LaPdAl in C2/m | MACE-MPA-0 (machine-learned potential) | volume of the unit cell 283.9 Å³ | number of atoms in the cell 12
Sr2MnSO6 in Fm-3m | HSE (remark: not the ground state) | volume of the unit cell 442.5 Å³ | number of atoms in the cell 40 | volume per atom 11.06 Å³
Mg3(BO3)(CO3)(OH) in P21 | HSE | volume of the unit cell (Z = 2) 238.2 Å³ | volume per atom 9.160 Å³
ZrTi2MoZn2 in Cmmm | MACE-MPA-0 (machine-learned potential) | volume of the unit cell 201.3 Å³ | number of formula units Z 2 | volume per atom 16.78 Å³
SrAl2PbO6 in R32 | GGA-PBEsol | volume of the unit cell (hexagonal axes, 30 atoms) 319.5 Å³
Cu2CdGeS4 in Ama2 | GGA-PBEsol | volume of the unit cell (32 atoms) 628.1 Å³
Mg3PtCu2 in P-3m1 | r²SCAN | volume of the unit cell (12 atoms) 183.4 Å³
Cd6Se4TeS in C222 | Stillinger-Weber (force field) | volume of the unit cell 676.1 Å³ | number of formula units Z 2 | volume per atom 28.17 Å³
Hf2Zr3Ir3H in Cmcm | r²SCAN | volume of the unit cell 613.1 Å³ | number of atoms in the cell 36
Pb2CdNSb in P4/mmm | PET-OMat-S (machine-learned potential) | volume of the unit cell (5 atoms) 123.2 Å³
InMnOSe in P4/nmm | GGA-PBEsol | volume of the unit cell 159.1 Å³ | number of formula units Z 2
MgSc2HfO6 in R3 | MACE-MPA-0 (machine-learned potential) | volume of the unit cell (hexagonal axes) 356.1 Å³ | number of formula units Z 3
K2HgSnSe4 in I-42m | r2SCAN+rVV10 | volume of the unit cell (Z = 2) 448.5 Å³ | volume per atom 28.03 Å³
BaPb4Se5 in Immm | WC | volume of the unit cell 602.4 Å³ | number of atoms in the cell 20
ordered Hg0.5Zn0.5S in R3m | Stillinger-Weber (force field) | volume of the unit cell (hexagonal axes, 12 atoms) 267.8 Å³ | volume per atom 22.31 Å³
alpha-Bi2O3 in P21/c | revTPSS | volume of the unit cell (Z = 4) 329.0 Å³